Computed values

Calculations on GaPd$_6$Ba$_2$Ge (C2/m) with r2SCAN yield an electrons per atom (filled shells, Ba 5p) of 6.0, a band centre from the Fermi level (filled shells, Ba 5p) of -13.55 eV, an electrons per atom (filled shells, Pd 4d) of 9.4, a band centre from the Fermi level (filled shells, Pd 4d) of -2.87 eV, an electrons per atom (filled shells, Ga 4s) of 1.3 and a band centre from the Fermi level (filled shells, Ga 4s) of -6.85 eV.
With r2SCAN+U, we obtain for Cr$_2$AlBa$_2$F$_{11}$ (P3$_2$) an electrons per atom (filled shells, F 2p) of 5.7 and a band centre from the valence band top (filled shells, F 2p) of -5.56 eV.
With r2SCAN+rVV10, we obtain for 3R-Nb$_2$CS$_2$ an electrons per atom (filled shells, Nb 4d) of 3.9, an electrons per atom (filled shells, C 2p) of 3.2, a band centre from the Fermi level (filled shells, C 2p) of -4.59 eV, an electrons per atom (filled shells, S 3p) of 4.4 and a band centre from the Fermi level (filled shells, S 3p) of -3.42 eV.
Calculations on Mo$_4$W$_5$Nb (P4/mmm) with r2SCAN yield an electrons per atom (filled shells, Nb 4d) of 4.2, a band centre from the Fermi level (filled shells, Nb 4d) of -2.56 eV, an electrons per atom (filled shells, W 5d) of 4.8, a band centre from the Fermi level (filled shells, W 5d) of -2.94 eV, an electrons per atom (filled shells, Mo 4d) of 5.2 and a band centre from the Fermi level (filled shells, Mo 4d) of -3.05 eV.
With r2SCAN, we obtain for Sn$_2$Pd$_2$La (P2$_1$/m) an electrons per atom (filled shells, Sn 5s) of 1.4, a band centre from the Fermi level (filled shells, Sn 5s) of -7.66 eV, an electrons per atom (filled shells, Sn 5p) of 2.7 and a band centre from the Fermi level (filled shells, Sn 5p) of -2.85 eV.
With r2SCAN+rVV10, we obtain for CsGaAl2I8 (R-3) an electrons per atom (filled shells, I 5p) of 5.3 and a band centre from the valence band top (filled shells, I 5p) of -1.75 eV.
With r2SCAN, we obtain for GaRhY (Pnma) an electrons per atom (filled shells, Y 4d) of 2.0, a band centre from the Fermi level (filled shells, Y 4d) of -2.36 eV, an electrons per atom (filled shells, Rh 4d) of 8.4, a band centre from the Fermi level (filled shells, Rh 4d) of -2.48 eV, an electrons per atom (filled shells, Ga 4s) of 1.2 and a band centre from the Fermi level (filled shells, Ga 4s) of -6.84 eV.
Calculations on Na2UPuBr8 (P2/m) with r2SCAN+U yield an electrons per atom (filled shells, Br 4p) of 5.4 and a band centre from the valence band top (filled shells, Br 4p) of -3.24 eV.
With r2SCAN+rVV10, we obtain for Rb2TaNiS4 (Fddd) an electrons per atom (filled shells, Rb 4p) of 6.0, a band centre from the valence band top (filled shells, Rb 4p) of -11.23 eV, an electrons per atom (filled shells, Ni 3d) of 8.7, a band centre from the valence band top (filled shells, Ni 3d) of -1.80 eV, an electrons per atom (filled shells, Ta 5d) of 3.9 and an electrons per atom (filled shells, S 3p) of 4.7.
With r2SCAN, we obtain for FeMnSrAs$_2$ (I$\bar{4}$m2) an electrons per atom (filled shells, As 4p) of 4.4 and a band centre from the Fermi level (filled shells, As 4p) of -3.20 eV.
Calculations on AlGaMgTe$_2$Se$_2$ (P1) with r2SCAN+rVV10 yield an electrons per atom (filled shells, Ga 4s) of 1.1, a band centre from the valence band top (filled shells, Ga 4s) of -6.84 eV, an electrons per atom (filled shells, Ga 4p) of 1.8, an electrons per atom (filled shells, Al 3p) of 1.8, an electrons per atom (filled shells, Te 5s) of 1.7 and a band centre from the valence band top (filled shells, Te 5s) of -10.47 eV.
Calculations on AlCo$_8$Y$_3$ (R3m) with r2SCAN yield an electrons per atom (filled shells, Y 4d) of 2.4, a band centre from the Fermi level (filled shells, Y 4d) of -2.54 eV, an electrons per atom (filled shells, Co 3d) of 7.8, a band centre from the Fermi level (filled shells, Co 3d) of -2.45 eV, an electrons per atom (filled shells, Al 3p) of 2.5 and a band centre from the Fermi level (filled shells, Al 3p) of -3.18 eV.
With r2SCAN+rVV10, we obtain for Sc$_3$SBr$_7$ (P3m1) an electrons per atom (filled shells, Sc 3d) of 1.6, an electrons per atom (filled shells, S 3p) of 4.7, a band centre from the valence band top (filled shells, S 3p) of -1.25 eV, an electrons per atom (filled shells, Br 4p) of 5.4 and a band centre from the valence band top (filled shells, Br 4p) of -1.74 eV.
Calculations on SnY$_6$P$_2$S$_3$ (C2/m) with r2SCAN yield an electrons per atom (filled shells, Y 4d) of 2.0, an electrons per atom (filled shells, Sn 5s) of 1.3, a band centre from the Fermi level (filled shells, Sn 5s) of -7.53 eV, an electrons per atom (filled shells, Sn 5p) of 3.1, a band centre from the Fermi level (filled shells, Sn 5p) of -1.80 eV and an electrons per atom (filled shells, P 3p) of 4.0.
With r2SCAN, we obtain for InTlCs$_2$F$_6$ (Fm$\bar{3}$m) an electrons per atom (filled shells, In 5s) of 0.4, a band centre from the valence band top (filled shells, In 5s) of -5.57 eV, an electrons per atom (filled shells, In 5p) of 0.6, a band centre from the valence band top (filled shells, In 5p) of -4.01 eV, an electrons per atom (filled shells, F 2p) of 5.7 and a band centre from the valence band top (filled shells, F 2p) of -2.80 eV.
With r2SCAN+rVV10, we obtain for SnIn$_4$Te$_5$ (I4/mmm) an electrons per atom (filled shells, Te 5s) of 1.7, a band centre from the Fermi level (filled shells, Te 5s) of -11.66 eV, an electrons per atom (filled shells, Te 5p) of 4.2 and a band centre from the Fermi level (filled shells, Te 5p) of -3.28 eV.
With r2SCAN, we obtain for Au$_3$CaSr (Cmcm) an electrons per atom (filled shells, Au 5d) of 9.8 and a band centre from the Fermi level (filled shells, Au 5d) of -4.56 eV.
With r2SCAN+U, we obtain for CrLaF$_7$ (P2$_1$/c) an electrons per atom (filled shells, La 5d) of 0.8, a band centre from the valence band top (filled shells, La 5d) of -3.29 eV, an electrons per atom (filled shells, La 4f) of 0.2, a band centre from the valence band top (filled shells, La 4f) of -2.49 eV, an electrons per atom (filled shells, Cr 3d) of 3.6 and a band centre from the valence band top (filled shells, Cr 3d) of -3.28 eV.
Calculations on C32H20CrF10O4P2 (P-1) with r2SCAN+rVV10 yield an electrons per atom (filled shells, P 3p) of 2.7, a band centre from the valence band top (filled shells, P 3p) of -4.44 eV, an electrons per atom (filled shells, O 2p) of 4.4, a band centre from the valence band top (filled shells, O 2p) of -6.25 eV, an electrons per atom (filled shells, F 2p) of 5.1 and a band centre from the valence band top (filled shells, F 2p) of -6.89 eV.
With r2SCAN, we obtain for Pd$_2$Ni$_2$TiZrHfAs$_4$ (Pm) an electrons per atom (filled shells, Ni 3d) of 8.9, a band centre from the Fermi level (filled shells, Ni 3d) of -2.42 eV, an electrons per atom (filled shells, Pd 4d) of 9.2, a band centre from the Fermi level (filled shells, Pd 4d) of -3.70 eV, an electrons per atom (filled shells, As 4s) of 1.6 and a band centre from the Fermi level (filled shells, As 4s) of -12.22 eV.
Calculations on RuCo$_3$Ta$_2$ (P6$_3$/mmc) with r2SCAN yield an electrons per atom (filled shells, Ta 5d) of 4.0, a band centre from the Fermi level (filled shells, Ta 5d) of -2.73 eV, an electrons per atom (filled shells, Co 3d) of 7.8, a band centre from the Fermi level (filled shells, Co 3d) of -2.56 eV, an electrons per atom (filled shells, Ru 4d) of 7.3 and a band centre from the Fermi level (filled shells, Ru 4d) of -3.40 eV.
With r2SCAN, we obtain for AgPdScY (P4mm) an electrons per atom (filled shells, Y 4d) of 2.1, a band centre from the Fermi level (filled shells, Y 4d) of -2.08 eV, an electrons per atom (filled shells, Sc 3d) of 1.8, a band centre from the Fermi level (filled shells, Sc 3d) of -2.01 eV, an electrons per atom (filled shells, Pd 4d) of 9.3 and a band centre from the Fermi level (filled shells, Pd 4d) of -3.48 eV.
Calculations on AlIn$_2$Ba$_3$ (P2$_1$/c) with r2SCAN yield an electrons per atom (filled shells, Ba 5p) of 6.0, a band centre from the Fermi level (filled shells, Ba 5p) of -14.34 eV, an electrons per atom (filled shells, In 5s) of 1.4, a band centre from the Fermi level (filled shells, In 5s) of -5.26 eV, an electrons per atom (filled shells, In 5p) of 2.8 and a band centre from the Fermi level (filled shells, In 5p) of -1.48 eV.
Calculations on GaNbZr$_2$ (P4/mmm) with r2SCAN yield an electrons per atom (filled shells, Zr 4d) of 3.1, a band centre from the Fermi level (filled shells, Zr 4d) of -1.66 eV, an electrons per atom (filled shells, Nb 4d) of 4.3, a band centre from the Fermi level (filled shells, Nb 4d) of -1.46 eV, an electrons per atom (filled shells, Ga 4s) of 1.1 and a band centre from the Fermi level (filled shells, Ga 4s) of -6.81 eV.
With r2SCAN, we obtain for Y10Ga3As3 (P-62m) an electrons per atom (filled shells, As 4s) of 1.5, a band centre from the Fermi level (filled shells, As 4s) of -11.29 eV, an electrons per atom (filled shells, As 4p) of 3.9 and a band centre from the Fermi level (filled shells, As 4p) of -3.34 eV.
Calculations on NiBi$_2$SbO$_8$ (Cmmm) with r2SCAN+U yield an electrons per atom (filled shells, Bi 6s) of 1.2, a band centre from the Fermi level (filled shells, Bi 6s) of -10.02 eV, an electrons per atom (filled shells, Bi 6p) of 1.1, a band centre from the Fermi level (filled shells, Bi 6p) of -5.72 eV, an electrons per atom (filled shells, Ni 3d) of 8.2 and a band centre from the Fermi level (filled shells, Ni 3d) of -3.79 eV.
With r2SCAN+rVV10, we obtain for tantalum trisulphide (C2/m) an electrons per atom (filled shells, Ta 5d) of 3.7, an electrons per atom (filled shells, S 3p) of 4.3 and a band centre from the Fermi level (filled shells, S 3p) of -4.38 eV.
With r2SCAN, we obtain for RuLa$_2$ (Pnma) an electrons per atom (filled shells, La 5d) of 2.2, a band centre from the Fermi level (filled shells, La 5d) of -1.74 eV, an electrons per atom (filled shells, La 4f) of 0.2, a band centre from the Fermi level (filled shells, La 4f) of -1.77 eV, an electrons per atom (filled shells, Ru 4d) of 7.3 and a band centre from the Fermi level (filled shells, Ru 4d) of -2.02 eV.
Calculations on SnPd$_4$Sb (C2/m) with r2SCAN yield an electrons per atom (filled shells, Sb 5s) of 1.6, a band centre from the Fermi level (filled shells, Sb 5s) of -9.95 eV, an electrons per atom (filled shells, Sb 5p) of 3.2 and a band centre from the Fermi level (filled shells, Sb 5p) of -4.20 eV.
Calculations on LaPd3Ga2 (P6/mmm) with r2SCAN yield an electrons per atom (filled shells, La 5d) of 2.0, a band centre from the Fermi level (filled shells, La 5d) of -2.87 eV, an electrons per atom (filled shells, La 4f) of 0.2, a band centre from the Fermi level (filled shells, La 4f) of -2.28 eV, an electrons per atom (filled shells, Pd 4d) of 9.2 and a band centre from the Fermi level (filled shells, Pd 4d) of -3.67 eV.
Calculations on AuHfLi (P4/nmm) with r2SCAN yield an electrons per atom (filled shells, Hf 5d) of 3.1, a band centre from the Fermi level (filled shells, Hf 5d) of -2.13 eV, an electrons per atom (filled shells, Au 5d) of 9.6 and a band centre from the Fermi level (filled shells, Au 5d) of -5.24 eV.
With r2SCAN, we obtain for Sc6C2Bi3 (I4/mmm) an electrons per atom (filled shells, Sc 3d) of 1.8, an electrons per atom (filled shells, C 2p) of 3.5, a band centre from the Fermi level (filled shells, C 2p) of -2.60 eV, an electrons per atom (filled shells, Bi 6s) of 1.7, a band centre from the Fermi level (filled shells, Bi 6s) of -11.57 eV and an electrons per atom (filled shells, Bi 6p) of 4.0.